Computed values

1. orthorhombic Ge₄Ti₅ (space group No. 62): r2SCAN total magnetic moment 0.00 μB/formula unit
2. monoclinic FeLaO₆SnSr (space group No. 7): MS0 (remark: not the ground state) total magnetic moment 5.0 μB/formula unit
3. hexagonal Co₂In₃Ta₃ (space group No. 189): LDA (remark: another spin order may be lower) total magnetic moment 0.88 μB/formula unit
4. hexagonal C₂InSTi₄ (space group No. 187): r2SCAN total magnetic moment 0.00 μB/formula unit
5. cubic CsK₂Sb: r2SCAN total magnetic moment 0.00 μB/formula unit
6. rhombohedral CoNi (space group No. 166): LDA total magnetic moment 2.14 μB/formula unit
7. tetragonal CrFe₂Pt (space group No. 123): r2SCAN total magnetic moment 1.93 μB/formula unit
8. cubic Be₆CO₁₂Si₄ (space group No. 217): r2SCAN total magnetic moment 0.00 μB/formula unit
9. rhombohedral Al₂S₃ (space group No. 167): r2SCAN total magnetic moment 0.00 μB/formula unit
10. orthorhombic Fe₂Ir₅Si (space group No. 55): PBEsol (remark: not the ground state) total magnetic moment 6.67 μB/formula unit
11. RbMoBr6 (space group R-3m): MS0 total magnetic moment 1.00 μB/formula unit
12. orthorhombic AlGe₂Ho₂ (space group No. 71): r2SCAN (remark: 4f moments left out) total magnetic moment 0.00 μB/formula unit
13. Cu3Au-type InNi₃: AM05 total magnetic moment 0.70 μB/formula unit
14. rhombohedral BiCrIn₂O₆ (space group No. 146): r2SCAN+U total magnetic moment 0.00 μB/formula unit
15. orthorhombic perovskite CrLaO₃: r2SCAN+U total magnetic moment 0.00 μB/formula unit
16. Li2CoSnO4 (space group P2/m): r2SCAN+U total magnetic moment 0.00 μB/formula unit
17. tetragonal Al₃MnNi₂ (space group No. 123): r2SCAN total magnetic moment 2.46 μB/formula unit
18. tetragonal Bi₂BrS₄Tm (space group No. 123): mBEEF (remark: another spin order may be lower) total magnetic moment 1.75 μB/formula unit
19. rhombohedral Gd₂Pt₂Zr (space group No. 148): r2SCAN (remark: the magnetic order is undecided) total magnetic moment 0.00 μB/formula unit
20. trigonal B₅Co₄Ir₂Mn (space group No. 164): r2SCAN total magnetic moment 0.00 μB/formula unit
21. CsLaPt4 (space group R-3m): r2SCAN+rVV10 total magnetic moment 0.00 μB/formula unit
22. tetragonal CuPd₆Zr (space group No. 123): r2SCAN total magnetic moment 0.00 μB/formula unit
23. orthorhombic LiS₂Sb (space group No. 62): PBE total magnetic moment 0.00 μB/formula unit
24. ScIrAs (space group P-62m): PBE total magnetic moment 0.00 μB/formula unit